Simulation summary

Formula & Symmetry & Theory & Remark & Result \\
\hline
Li$_{5}$CoO$_{4}$ & Pmmn & DFT-r2SCAN & - & magnetic moment 0.00 μB per formula unit \\
HgAuBr$_{4}$ & C2/c & r2SCAN+rVV10 & - & total spin moment per formula unit 0.00 μB \\
RbTcF$_{5}$ & P4/mmm & HSE06+D3 & - & magnetic moment per formula unit 0.00 μB \\
Sc3HfN4 & Pm-3m & DFT-r2SCAN & - & magnetic moment 0.00 μB/formula unit \\
Li$_{2}$HfIr$_{4}$Al & I4$_{1}$/amd & DFT-PBE & - & total spin moment 0.00 μB per formula unit \\
Ba$_{7}$Nb$_{28}$O$_{43}$ & P2/m & DFT-r2SCAN & the magnetic order is undecided & M$_{tot}$ 0.00 μB per formula unit \\
C15 LaRh$_{2}$ & - & r2SCAN+D4 & - & net magnetic moment 0.00 μB/formula unit \\
FeCo$_{2}$Ni & R3m & DFT-r2SCAN & another spin order may be lower & total spin moment 7.14 μB/formula unit \\
ScNbO$_{4}$ & C2/c & DFT-HSE06 & - & total spin moment per formula unit 0.00 μB \\
LiInSe$_{2}$ & Ibam & r2SCAN+rVV10 & - & total spin moment per formula unit 0.00 μB \\
Zr$_{3}$GeO$_{8}$ & I$\bar{4}$2m & DFT-PBEsol & - & net magnetic moment 0.00 μB per formula unit \\
Fe$_{2}$MnNiGe$_{8}$ & Immm & DFT-HSE06 & another spin order may be lower & M$_{tot}$ 3.0 μB per formula unit \\